compound  space group  method  result
monoclinic LiNb13O33  C2/m, #12  DFT (PBEsol)  unit cell volume (94 atoms) 1314 Å³
TaWMo2Se8  Imm2  GFN1-xTB (tight binding)  unit cell volume (24 atoms) 458.9 Å³
cubic SrCaSc4O8  F-43m, #216  r2SCAN meta-GGA  unit cell volume 769.7 Å³; number of atoms in the cell 56
tetragonal LiCuCl2  P4/mmm, #123  PET-OMat-S (machine-learned potential)  unit cell volume 67.41 Å³; number of atoms in the cell 4; volume per atom 16.85 Å³
trigonal InGaAlSb3  P3m1, #156  r2SCAN meta-GGA  unit cell volume (Z = 1) 186.7 Å³; volume per atom 31.11 Å³
monoclinic Ge3C5  Cm, #8  PET-OMAD-S+D3(BJ) (machine-learned potential)  unit cell volume 161.9 Å³; number of formula units Z 2
rhombohedral Ga3Al2N2As3  R3m, #160  DFT-LDA  unit cell volume (hexagonal axes, Z = 3) 511.9 Å³
AlN  Fm-3m  DFT (PBEsol)  unit cell volume (Z = 4) 66.38 Å³; volume per atom 8.297 Å³
rhombohedral Cu4Al3  R3m, #160  EAM (force field)  unit cell volume (hexagonal axes) 274.2 Å³; number of formula units Z 3; volume per atom 13.06 Å³
trigonal Au4CuAgSn6  P3m1, #156  PET-OMat-S (machine-learned potential)  unit cell volume 278.0 Å³; number of formula units Z 1; volume per atom 23.17 Å³
Pd2Si  Fm-3m  DFT (PBEsol)  unit cell volume 181.1 Å³; number of atoms in the cell 12
monoclinic Rh2Cu  P2/m, #10  MACE-MPA-0 (machine-learned potential)  unit cell volume (Z = 2) 81.59 Å³
trigonal In3Al2BN6  P31m, #157  DFT (PBEsol)  unit cell volume 143.5 Å³; number of atoms in the cell 12
orthorhombic SiGe11  C222, #21  GFN1-xTB (tight binding)  unit cell volume (Z = 2) 579.8 Å³; volume per atom 24.16 Å³
orthorhombic Ta4WMo  Amm2, #38  EAM (force field)  unit cell volume 206.0 Å³; number of atoms in the cell 12
antiperovskite FeCo3N  -  r2SCAN meta-GGA  unit cell volume 51.35 Å³; number of atoms in the cell 5
monoclinic Na3InAs2  P2_1/c, #14  r2SCAN meta-GGA  unit cell volume 1140 Å³; number of formula units Z 8
rhombohedral Na2N2F  R-3m, #166  r2SCAN meta-GGA  unit cell volume (hexagonal axes) 192.8 Å³; number of atoms in the cell 15
orthorhombic TaRuPtNi  Pmmm, #47  DFT (PBEsol)  unit cell volume (4 atoms) 55.47 Å³
tetragonal Cu2CdWO4  I4mm, #107  SevenNet-0 (machine-learned potential)  unit cell volume 279.3 Å³; number of formula units Z 2
tetragonal YBaCuFeO5  P4mm, #99  DFT-LDA  unit cell volume (9 atoms) 107.3 Å³
rhombohedral ZnSc4P4S  R3m, #160  r2SCAN+SOC  unit cell volume (hexagonal axes, Z = 3) 744.6 Å³
rhombohedral thallium bismuth selenide  R-3m, #166  DFT (PBE)  unit cell volume (hexagonal axes) 793.2 Å³; number of atoms in the cell 24
Sc2CuAg2  I4/mmm  PET-OMat-S (machine-learned potential)  unit cell volume 183.7 Å³; number of atoms in the cell 10; volume per atom 18.37 Å³
1T-niobium ditelluride  -  r2SCAN+D3(BJ)  unit cell volume 80.81 Å³; number of atoms in the cell 3; volume per atom 26.94 Å³
tetragonal CaAgAsO4  I-4, #82  HSE06 hybrid DFT  unit cell volume 254.9 Å³; number of atoms in the cell 14
CaF2-type cobalt disilicide  -  DFT (PBE)  unit cell volume 155.0 Å³; number of atoms in the cell 12; volume per atom 12.92 Å³
orthorhombic Ta3W  Immm, #71  r2SCAN meta-GGA  unit cell volume 139.5 Å³; number of formula units Z 2; volume per atom 17.44 Å³
hexagonal ThFe5  P6/mmm, #191  r2SCAN meta-GGA  unit cell volume (6 atoms) 91.56 Å³
zinc-blende cadmium telluride  F-43m, #216  r2SCAN+D3(BJ)  unit cell volume 277.6 Å³; number of formula units Z 4
tetragonal ScNiH4  P4/mmm, #123  r2SCAN meta-GGA  unit cell volume 43.08 Å³; number of formula units Z 1
trigonal HfWVC3  P3m1, #156  r2SCAN meta-GGA  unit cell volume (Z = 1) 63.28 Å³; volume per atom 10.55 Å³